DFT results

CuAu2TiSe4 (space group P21/m) | r2SCAN+rVV10 | conventional cell volume (Z = 10) 1758 Å³
MoTcSi (space group Pnma) | r²SCAN | conventional cell volume (Z = 4) 171.4 Å³
RbZn$_{2}$AlS$_{4}$ (space group I$\bar{4}$2m) | GGA-PBEsol | conventional cell volume (16 atoms) 354.8 Å³
Cu$_{2}$AgAl$_{3}$O$_{6}$ (space group C2/m) | r²SCAN | conventional cell volume (24 atoms) 246.1 Å³
SnSi$_{3}$O$_{8}$ (space group Pmmm) | GGA-PBE | conventional cell volume 110.4 Å³ | number of formula units Z 1 | volume per atom 9.201 Å³
KAc$_{2}$CuSe$_{4}$ (space group Cmcm) | r2SCAN+rVV10 | conventional cell volume (Z = 4) 980.8 Å³ | volume per atom 30.65 Å³
CrAs (space group Pnma) | LAK | conventional cell volume (Z = 4) 139.8 Å³
GaAlAsSb (space group R3m) | PET-OMAD-S (machine-learned potential) | conventional cell volume (hexagonal axes) 311.2 Å³ | number of formula units Z 3 | volume per atom 25.94 Å³
NiAu$_{2}$Zn (space group P4/mmm) | r²SCAN | conventional cell volume (Z = 1) 58.79 Å³
9R-barium ruthenium trioxide | r²SCAN | conventional cell volume (hexagonal axes) 617.3 Å³ | number of formula units Z 9
Sr$_{6}$PtAu$_{2}$ (space group Pnnm) | r²SCAN | conventional cell volume (Z = 2) 733.7 Å³
Ge2Cd2S3Te (space group Cm) | GGA-PBEsol | conventional cell volume 345.8 Å³ | number of formula units Z 2
BaZrTeSe$_{2}$ (space group Pnma) | r2SCAN+D3 | conventional cell volume (20 atoms) 596.0 Å³
KLiAu2S2 (space group Amm2) | GGA-PBE (remark: doubtful: the cell's symmetry or starting geometry may have kept it from a lower structure) | conventional cell volume 319.4 Å³ | number of formula units Z 2
Rh$_{3}$Pt$_{4}$Cu$_{2}$ (space group C2/m) | r²SCAN | conventional cell volume 252.2 Å³ | number of atoms in the cell 18 | volume per atom 14.01 Å³
MgCd$_{4}$ZnSe$_{3}$S$_{3}$ (space group Pm) | LDA | conventional cell volume (Z = 1) 291.6 Å³ | volume per atom 24.30 Å³